compound & symmetry & functional & E$_{form}$ [eV atom⁻¹] \\
\hline
MgSc$_3$Cu$_2$ & P4/mmm, no. 123 & r2SCAN & -0.21 \\
YPd$_2$B$_2$C & I4/mmm, no. 139 & PET-OMat-S (machine-learned potential) & -0.53 \\
Cu2TeI4 & I4/m & r2SCAN+rVV10 & -0.12 \\
CaHf$_2$Ir$_3$ & P4/mmm, no. 123 & r2SCAN & -0.87 \\